First-principles data

r²SCAN+rVV10 shifted to the HSE06 gap predicts that SrMg2Sb2 [P-3m1] has a calculated E_onset − Eg of 0.90 eV, a direct optical absorption onset E_onset at 10 μm⁻¹ of 2.57 eV, an α at 589 nm (direct transitions only) of 0.00 per μm and an ideal solar conversion efficiency of a 0.5 micron thick PV cell without phonon-assisted absorption of 8.4 %.

r²SCAN+rVV10 predicts that NbWTe4 [Cm] has a CIELAB lightness L* of 67, a CIELAB a* (+ red, − green) of 1, a CIE 1976 b* coordinate of -4 and a CIELAB chroma of 4.

r²SCAN+D4 gives CsLiTeO4 [F-43m] a V/N of 21.8 Å^3/atom.

hybrid DFT (HSE06) predicts that a (100) slab of Mn2CrGeN [I4/mcm] (t_film = 7.8 Å) has a magnetic moment of 1.55 μB/atom.

DFT (r2SCAN) predicts that ordered Ge0.1Si0.9 [I-4] has a K0 of 95 GPa.

r²SCAN+rVV10 predicts that the CuZn(110)/single-layer GaTe junction has a rigid work of separation of 0.415 J m⁻².

DFT (r2SCAN) predicts that TaPd5Al [P4/mmm] has a ρ × λ (worst axis) of 53.4 ×10⁻¹⁶ Ω m².

MACE-MPA-0 (machine-learned potential) predicts that Ti2TaNbCo2Al10 [I4/mmm] has an E_form of -0.28 eV/atom.

B3LYP predicts that Mg3Se2Te [Imm2] has a calculated Eg of 3.26 eV.

DFT (r2SCAN) predicts that Sc13Ni6In [R-3m] has a plasma energy ħω_p of 1.52 eV, an rms band velocity at the Fermi level of 1.34 ×10⁵ m/s, a bulk resistivity × electron mean free path of 31.3 ×10⁻¹⁶ Ω m², a plasma frequency along the direction where it is lowest of 1.12 eV, a max. plasma freq. of 1.68 eV and a ρ × λ (best axis) of 25.9 ×10⁻¹⁶ Ω m².

hybrid DFT (HSE06) predicts that PaHI6 [C2/m] has a calculated Eg of 2.17 eV.

DFT (r2SCAN) predicts that Ta5Mo4Rh [P4/mmm] has a CIELAB lightness L* of 80, a CIELAB a* (+ red, − green) of 2, a CIE 1976 b* coordinate of 5 and a CIELAB chroma of 5.

DFT (r2SCAN) predicts that CaAuSn2 [Cmcm] (remark: elastically unstable) has a second-order elastic constant C44 of -4.6 GPa, a second-order elastic constant C55 of 42.4 GPa and a second-order elastic constant C66 of 16.1 GPa.

HSE06+SOC gives free holes in α-MgSO4 a S at carrier concentration 1e+18 cm⁻³ and T = 900 K of 818 μV/K, a S at carrier concentration 1e+19 cm⁻³ and T = 900 K of 619 μV/K, a S at carrier concentration 1e+20 cm⁻³ and T = 900 K of 422 μV/K and a S at carrier concentration 1e+21 cm⁻³ and T = 900 K of 227 μV/K.

r²SCAN with HSE06 band edges predicts that Sn replacing Bi in Ag3BiCd2O6 [C2/m] (at the chemical potentials of the host's decomposition phases) has a defect formation energy with EF halfway between the VBM and CBM of 1.20 eV.

r²SCAN+rVV10 gives C11H12O2S2 [P21] an occupation n_3p per S atom of 2.8 and an occupied S 3p band center relative to the valence band maximum of -4.89 eV.

r²SCAN+rVV10 predicts that the Pt2Si(100)/Ga4GeO8(20-1) interface has a shortest distance across the interface of 1.81 Å and an interface dipole potential step ΔV of -0.34 eV.

the RPA on formation and cohesion (on r²SCAN's orbitals) gives Ti6MnRu5 [Immm] a RPA cohesive energy of 5.93 eV/atom.

HSE06+SOC gives electron transport in CsLuW2O8 [P2/c] (remark: The electrons are so heavy that they may hop rather than move in bands, which the calculation assumes) a (PF/τ)_max (300 K) of 7.9 ×10¹⁰ W/(m K² s), a (PF/τ)_max (600 K) of 11 ×10¹⁰ W/(m K² s) and a (PF/τ)_max (900 K) of 10 ×10¹⁰ W/(m K² s).

DFT (r2SCAN) gives La2Au3Zn6 [P-62m] a DOS at EF with SOC of 0.43 per eV per atom.

DFT (PBEsol) gives SrLaAu2Ga2 [P-3m1] (remark: doubtful) a ρ of 8.860 g cm⁻³, a mean NN distance of 2.849 Å, a length of lattice vector a of 4.554 Å and a c of 7.928 Å.

r²SCAN with HSE06 band edges gives a largely disordered Zr3Ni gate electrode on a-Al2O3 (remark: a learned potential made the glass; doubtful) a Schottky barrier to the valence band of 4.888 eV.

hybrid DFT (HSE06) gives C12H30Cl3CoN6 [R-3] a calculated smallest direct gap of 3.83 eV and a calculated E_gap with SO coupling of 3.80 eV.

PET-OMAD-S (machine-learned potential) gives NbIr2Al [Fm-3m] (remark: without LO-TO splitting) a highest optical phonon frequency at Γ of 274 cm⁻¹.

DFT (r2SCAN) gives Ca4HoO(BO3)3 [Cm] a second-order elastic constant C44 of 28.1 GPa, a second-order elastic constant C55 of 47.4 GPa, a second-order elastic constant C66 of 56.5 GPa, a second-order elastic constant C15 of 6.1 GPa, a second-order elastic constant C25 of 1.1 GPa and a second-order elastic constant C35 of 4.4 GPa.

r²SCAN+rVV10 predicts that YAg3PdO4 [Pnma] has a ρ of 7.35 g cm⁻³, an energy relative to the most stable decomposition products of 98 meV atom⁻¹ and an E_coh of 4.58 eV/atom.

DFT (r2SCAN) predicts that Mg4RhAu3 [P4/mmm] has an E_form of -0.59 eV/atom.

DFT (r2SCAN) gives SrAg4Bi2 [R-3m] an occupation n_4d per Ag atom of 9.9, an occupied Ag 4d band center relative to the Fermi level of -4.99 eV, an occupation n_6s per Bi atom of 1.8, an occupied Bi 6s band center relative to the Fermi level of -11.41 eV, an occupation n_6p per Bi atom of 4.3 and an occupied Bi 6p band center relative to the Fermi level of -2.73 eV.

hybrid DFT (HSE06) gives Li2UO4 [Pnma] a calculated Eg of 3.97 eV.

r²SCAN+rVV10 gives Na2BaNpCl8 [P2/m] a Np atomic magnetic moment μ(Np) of 2.86 μB.

r²SCAN+SOC predicts that electron transport in RhBr3 [C2/m] (remark: The undoped crystal's own electrons and holes change the coefficient by 10 μV/K or more up to 10¹⁸ per cm³ at 900 K, and the second set's often at heavier doping and lower temperature too. Those values hang on the gap, and on giving electrons and holes the same relaxation time. r2SCAN usually makes a gap too narrow. HSE06 gives these bands a gap of 2.49 eV) has a S at carrier concentration 1e+18 cm⁻³ and T = 600 K of -765 μV/K, a S at carrier concentration 1e+19 cm⁻³ and T = 600 K of -566 μV/K, a S at carrier concentration 1e+20 cm⁻³ and T = 600 K of -371 μV/K and a S at carrier concentration 1e+21 cm⁻³ and T = 600 K of -193 μV/K.

r²SCAN+rVV10 predicts that TaOF3 [Cmcm] (absolute temperature 300 K) has a 50% thermal conductivity accumulation frequency at 100 nm grain size of 87 cm⁻¹ and a 90% thermal conductivity accumulation frequency at 100 nm grain size of 304 cm⁻¹.